crystal & symmetry & theory & result \\
\hline
Ba3Ca3Ag4 & Amm2 & r²SCAN & E_hull 26 meV atom⁻¹; cohesive energy E_c 2.60 eV per atom; density of states at the Fermi level 0.79 per eV per atom; Sommerfeld constant without mass enhancement 18.5 mJ/(mol K²); density 4.60 g/cm³ \\
Fe4TiZr & P-3m1 & r²SCAN & E_hull 12 meV atom⁻¹; cohesive energy E_c 5.04 eV per atom; density of states at the Fermi level 0.54 per eV per atom; Sommerfeld constant without mass enhancement 7.68 mJ/(mol K²); density 7.09 g/cm³ \\
MgNbPt2 & P4/mmm & PBEsol+DMFT & Sommerfeld coefficient 3.504 mJ/(mol K²) \\
Al2CS & I-42d & r²SCAN & lattice vibrational entropy at 50 K 1.6 J/(mol K); lattice vibrational entropy at 100 K 10.4 J/(mol K); lattice vibrational entropy at 200 K 37.6 J/(mol K); lattice vibrational entropy at 298 K 63.2 J/(mol K); lattice vibrational entropy at 600 K 121.2 J/(mol K); lattice vibrational entropy at 1000 K 169.2 J/(mol K) \\